Calculated properties

With HSE06, we obtain for Ir3Co in Pm-3m (remark: doubtful: a missing or small moment may come from starting with too little spin, or none) an electronic density of states near the Fermi level (within about 0.2 eV) of 0.939 states/eV per atom and a mean carrier speed at the Fermi energy of 4.747 10⁵ m/s.

With r2SCAN, we obtain for HfV6Ge6 in No. 191 (remark: metallic, and in good metals electrons carry most of the heat) a bulk/shear modulus ratio of 1.42, a P-wave velocity VP of 6.33 km/s, a transverse acoustic velocity of 3.82 km/s, an average sound velocity of 4.22 km/s, a Debye characteristic temperature of 512 K and a minimum phonon thermal conductivity of 1.3 W m⁻¹ K⁻¹.

Calculations on holes in LaAgO3 in No. 57 with r2SCAN + spin-orbit coupling (remark: The undoped crystal's own electrons and holes change the coefficient by 10 μV/K or more up to 10¹⁸ per cm³ at 900 K, and the second set's often at heavier doping and lower temperature too. Those values hang on the gap, and on giving electrons and holes the same relaxation time. r2SCAN usually makes a gap too narrow) yield a 300 K Seebeck coefficient when doped to 1e+18 carriers per cubic centimeter of 682 μV/K, a 300 K Seebeck coefficient when doped to 1e+19 carriers per cubic centimeter of 484 μV/K, a 300 K Seebeck coefficient when doped to 1e+20 carriers per cubic centimeter of 288 μV/K and a 300 K Seebeck coefficient when doped to 1e+21 carriers per cubic centimeter of 109 μV/K.

With r2SCAN, we obtain for Sc8As4S3 in No. 12 an electron–phonon mass-enhancement parameter λ of 0.31, a partial λ of the lowest three phonon branches relative to λ_tot of 8 %, a superconducting critical temperature Tc of 0.00 K, an anisotropic superconducting transition temperature of 0.00 K, a phonon-enhanced Sommerfeld coefficient of 23 mJ/(K² mol of formula units) and a N(EF) for both spins of 0.49 per eV per atom.

Calculations on Rh7Au in Fm-3m with HSE12s yield a bulk modulus B0 of 268 GPa.

Calculations on ZnGeO3 in No. 15 with r2SCAN yield a mean Bader charge on zinc atoms of 1.41 e, a mean Bader charge on germanium atoms of 2.45 e and a mean Bader charge on oxygen atoms of -1.29 e.

With r2SCAN+rVV10, we obtain for Mo(110) on ZrN(001) a work of interfacial separation per unit area of 3.27 J m⁻², a Wad (capped at 2γ_metal) of 3.27 J m⁻², a contact angle θ of 91.8 deg and an interface distance d_int of 2.30 angstrom.

Calculations on C incorporated on the N sublattice in Ga2AlN3 in No. 44 (Wyck. 4d, x/a = 0, y/b = 0.16, z/c = 0.76) with HSE06 yield an ε(+/0) − Ev of 0.36 eV, an Ec − ε(+/0) of 3.40 eV, an ε(0/−) − Ev of 1.27 eV and an Ec − ε(0/−) of 2.49 eV.

Calculations on As incorporated on the Ge sublattice in PdGeO4 in No. 12 with HSE06 (remark: further charges may be stable) yield an ε(+/0) − Ev of 2.17 eV and an Ec − ε(+/0) of 0.94 eV.

Calculations on Zn4SSe3 in P-4m2 with PBEsol yield a lowest optical phonon frequency at Γ (imaginary shown as negative) of 59.90 cm-1, a Tr(κL)/3 at 300 K of 15.70 W m⁻¹ K⁻¹, a phonon thermal conductivity perpendicular to the c-axis at 300 K of 16.50 W m⁻¹ K⁻¹, a κL along the c axis at 300 K of 14.11 W m⁻¹ K⁻¹ and a direction-averaged lattice contribution to the thermal conductivity at 300 K with every element isotopically pure of 16.31 W m⁻¹ K⁻¹.

Calculations on Ba8Sr23ZrO32 in No. 123 with PBE0 yield a net spin moment of 0.00 μB/atom.

With r2SCAN+rVV10, we obtain for BiGaV2S6 in P21/m a TN of 155 K, a T_ord (mean field) of 1020 K, an asymptotic Curie temperature of 598 K, a bandwidth of the spin-wave dispersion of 501 meV and a maximum spin wave speed c_max of 9.4 km/s.

Calculations on cubic perovskite RbMnF3 with HSE06+D3 yield a calculated Eg^dir of 5.57 eV.

Calculations on Zn5SSe3Te in No. 44 with Stillinger-Weber (force field) yield a lowest optical phonon frequency at Γ (imaginary shown as negative) of 56.62 cm-1.

With r2SCAN+rVV10, we obtain for hexagonal Rb3Bi a Vzz at the Bi nucleus of 7.12 ×10²¹ V/m², a (Vxx − Vyy)/Vzz at the Bi site of 0.00, a Bi quadrupolar coupling magnitude of 72.6 MHz and a highest pure quadrupole resonance frequency of bismuth of 12.1 MHz.

Calculations on Ca3Cu4Ga2 in C2/m with r2SCAN yield a ρλ along the worst axis of 25.9 ×10⁻¹⁶ Ω m².

With r2SCAN, we obtain for U3O8(OH)2 in No. 2 a band center of the strongest IR absorption of 3560 cm-1, an absolute infrared intensity of the most intense band of 2733 km/mol, an infrared intensity sum of 16053 km/mol and an ωLO,max of 3583 cm-1.

With PBE0, we obtain for Al3BAs4 in R3m a calculated E_gap of 1.83 eV.

Calculations on Ni5GeTe2 in No. 139 with r2SCAN+rVV10 yield a stiffness coefficient c11 of 147 GPa, a stiffness coefficient c12 of 16.8 GPa, a stiffness coefficient c13 of 31.7 GPa, a stiffness coefficient c33 of 59.3 GPa, a stiffness coefficient c44 of 36.0 GPa and a stiffness coefficient c66 of 42.7 GPa.

With r2SCAN, we obtain for CaFe2Si2 in No. 139 a Ca root mean square displacement (1D RMSD) at 0 K of 0.047 angstrom, a Fe root mean square displacement (1D RMSD) at 0 K of 0.042 angstrom and a Si root mean square displacement (1D RMSD) at 0 K of 0.048 angstrom.

Calculations on electrons in Sr6CaSn(BO3)6 in R-3 with r2SCAN + spin-orbit coupling yield a 600 K Seebeck coefficient when doped to 1e+18 carriers per cubic centimeter of -534 μV/K, a 600 K Seebeck coefficient when doped to 1e+19 carriers per cubic centimeter of -338 μV/K, a 600 K Seebeck coefficient when doped to 1e+20 carriers per cubic centimeter of -156 μV/K and a 600 K Seebeck coefficient when doped to 1e+21 carriers per cubic centimeter of -32 μV/K.

Calculations on C12H12CuN2O2S in No. 2 with r2SCAN+rVV10 yield a S quadrupolar coupling magnitude of 35.4 MHz and a highest pure quadrupole resonance frequency of sulfur of 17.7 MHz.

With r2SCAN, we obtain for PdGa3 in No. 62 a cell volume per atom of 16.6 Å^3/atom.

With r2SCAN, we obtain for CmP3O9 in No. 20 a net magnetisation of 0.00 μB per formula unit.